r2SCAN meta-GGA gives perovskite VScO$_{3}$ (remark: other calculations of this phase find no net moment) a total magnetic moment of 2.0 μB per formula unit. r2SCAN meta-GGA gives Ga4HoNa [P-6m2, no. 187] (remark: 4f moments left out) a net moment per formula unit of 0.00 μB. r2SCAN meta-GGA gives Na$_{2}$GeS$_{3}$ [Cmc2$_{1}$] a magnetic moment of 0.00 μB/formula unit. r²SCAN+U gives MnY2SbO7 [Imma, no. 74] (remark: the magnetic order is undecided) a total spin moment of 0.00 μB/formula unit. r²SCANh gives Hg$_{8}$Mg$_{7}$PbO$_{16}$ [C2/m] a total magnetic moment of 0.00 μB/formula unit. r²SCAN+U predicts that Mo$_{3}$V$_{2}$O$_{14}$ [Pna2$_{1}$] has a net magnetic moment of 0.00 μB/formula unit. r2SCAN meta-GGA gives CdCu$_{2}$Br$_{4}$ [I$\bar{4}$] a magnetic moment of 0.00 μB per formula unit. r²SCAN+D4 predicts that RhTeI [P2$_{1}$/m] has a magnetic moment per formula unit of 0.00 μB. r2SCAN meta-GGA predicts that Ni$_{3}$PH [R$\bar{3}$c] has a total spin moment of 0.00 μB per formula unit. r2SCAN meta-GGA predicts that Al$_{3}$Cs$_{3}$OSe$_{5}$ [P$\bar{1}$] has a magnetic moment per formula unit of 0.00 μB. r2SCAN meta-GGA predicts that Na2InRhCl6 [R3] (remark: another spin order may be lower) has a magnetic moment of 2.0 μB per formula unit. r²SCAN+U gives K2CdNiF6 [Fm-3m] a net moment of 0.00 μB/formula unit. r2SCAN meta-GGA predicts that Be$_{4}$Cu [P2$_{1}$/m] has a total spin moment of 0.00 μB/formula unit. r2SCAN meta-GGA predicts that ZnMgY$_{3}$ [Cmcm] has a total spin moment per formula unit of 0.00 μB. r2SCAN meta-GGA predicts that MgFe3Hg3O8 [C2/m] (remark: another spin order may be lower) has a magnetic moment per formula unit of 4.71 μB. BEEF-vdW predicts that PaBiO$_{4}$ [Pmmn] has a magnetic moment of 0.00 μB/formula unit. LAK gives CuSiO3 [Pmma] (remark: not the ground state) a net magnetic moment of 1.00 μB per formula unit. r²SCAN+rVV10 predicts that Li2EuSe2 [P-3m1] has a net magnetic moment of 7.0 μB/formula unit. AM05 gives Ni$_{5}$MnP [P4/mmm] a net moment per formula unit of 4.21 μB. r2SCAN meta-GGA predicts that RhV$_{6}$Hf [Pm] has a total spin moment of 0.1 μB/formula unit. r2SCAN meta-GGA predicts that Ni$_{7}$Ta$_{3}$Te$_{2}$ [P$\bar{4}$m2] has a net moment of 0.00 μB per formula unit. r2SCAN meta-GGA predicts that Mg$_{2}$SiO$_{4}$ [Fddd] has a magnetic moment per formula unit of 0.00 μB. r²SCAN+rVV10 predicts that Li2CaSiSe4 [I-42m] has a net magnetic moment of 0.00 μB per formula unit. HSE06+D3 predicts that AlAgGe$_{2}$P$_{4}$ [I$\bar{4}$] has a net moment of 0.00 μB/formula unit.